DFT results

| Compound | Theory | Result |
|---|---|---|
| H in W containing 10 ppm of vacancies at 480 °C | LDA | diffusion barrier 0.152 eV; trap binding energy (EB) 1.24 eV; log10 of the apparent diffusivity in m²/s -11.84; decimal logarithm of the effective Sieverts solubility in mol·m⁻³·Pa^(−1/2) -1.15 |
| H in Cu containing 500 ppm of vacancies at 280 °C | LDA | diffusion barrier 0.406 eV; trap binding energy (EB) 0.317 eV; log10 of the apparent diffusivity in m²/s -10.55 |